Within WC, SnPbMg2Se2Te2 [P3m1] (-1% biaxial strain in the (0001) plane) is found to have a volume of 30.7 Å³/atom.
Ta3V2Ga3 [P63/mcm] was studied in r2SCAN, where its volume equals 15.5 Å³/atom.